We ran PET-MAD-S 1.6 (machine-learned potential) on Sc4InAl (P-6m2, hexagonal) (shear strain of +3% between the [0001] and [1-100] directions) and found that its elastic strain energy is 2.461 meV/atom and its shear stress is 1.222 GPa.